First-principles data

According to r²SCAN, HfInAgS4 (space group Imma, No. 74) has a B/G ratio of 3.22, a v_l of 4.31 km/s, a transverse sound velocity of 2.02 km/s, a Debye velocity of 2.27 km/s, a Debye characteristic temperature of 240 K and a glass limit of κ_lat of 0.58 W/(m K).